melt-quenched amorphous Co$_{75}$Ti$_{14}$B$_{11}$ was studied in DFT-r2SCAN (remark: a learned potential made the glass), where its c$_v$ (harmonic, 500 K) equals 0.457 kJ/(kg K) and its c$_v$ (harmonic, 600 K) equals 0.463 kJ/(kg K).
Within HSE06 + spin-orbit coupling, mobile electrons in fluorite-type SrF$_2$ is found to have a thermopower at 600 K for a doping level of 1e+18 cm⁻³ of -499 uV/K, a thermopower at 600 K for a doping level of 1e+19 cm⁻³ of -303 uV/K and a thermopower at 600 K for a doping level of 1e+20 cm⁻³ of -128 uV/K.
YInS$_3$ (space group No. 40) was studied in r²SCAN and r²SCAN+rVV10 (remark: signs depend on the cell's orientation), where its electronic part of the linear electro-optic coefficient r$_{33}$ equals 1.68 pm/V, its electronic part of the linear electro-optic coefficient r$_{23}$ equals -0.60 pm/V, its electronic part of the linear electro-optic coefficient r$_{51}$ equals -1.61 pm/V, its electronic part of the linear electro-optic coefficient r$_{13}$ equals -1.63 pm/V and its electronic part of the linear electro-optic coefficient r$_{42}$ equals -0.46 pm/V.
GaPO$_4$(10$\bar{1}$0) (P3$_1$21) with a Pt(111) (Fm$\bar{3}$m) overlayer, fit 3 was studied in r²SCAN+rVV10 (remark: this method failed a lab check: work of separation), where its work of interfacial separation equals 0.746 J/m2.
MnV$_4$Se$_8$ (space group No. 216) was studied in r²SCAN and HSE06 (remark: signs depend on the cell's orientation), where its piezoelectric tensor component e$_{14}$ equals 0.05 C m⁻².
Zr$_2$Cu$_2$GeSiP$_2$ (space group No. 115) was studied in DFT-r2SCAN, where its ε′(633 nm) equals 8.0 and its imaginary dielectric function ε$_2$(633 nm) equals 20.
BaLaCo$_2$O$_5$ (space group No. 123) was studied in DFT-PBEsol (remark: doubtful), where its mean atomic volume equals 12.4 Å^3/atom.
SrYSe2F (space group P4/nmm) was studied in DFT-r2SCAN, where its K/G equals 2.71, its speed of sound (longitudinal) equals 4.24 km/s, its transverse sound velocity equals 2.11 km/s, its average sound velocity equals 2.37 km/s, its characteristic Debye temperature Θ equals 243 K and its κ$_{ph}$,min equals 0.56 W/mK.
Be$_2$SnSiAs$_4$ (space group No. 82) (-1.6% biaxial strain in the (110) plane) was studied in DFT-PBEsol, where its lowest optical phonon frequency at Γ (imaginary shown as negative) equals 87.55 cm-1.
Within r²SCAN+U, Sr$_2$FeIrO$_6$ (space group No. 14) is found to have a logarithmic volume derivative of the magnetic moment of 0.02 and a modulus of hydrostatic compression of 175 GPa.
RuCuP (space group No. 216) (on the lattice of RuPtP) was studied in DFT-r2SCAN, where its mean NN distance equals 2.413 angstrom and its mean distance between the copper site and the 4 closest atoms equals 2.413 angstrom.
Ag3RuF6 (space group P21/c) was studied in DFT-r2SCAN, where its hole effective mass at 11° from the a* axis equals 15 mₑ, its hole mass along the b-axis equals 36 mₑ and its hole effective mass m$_h$* at 11° from [001] equals 43 mₑ.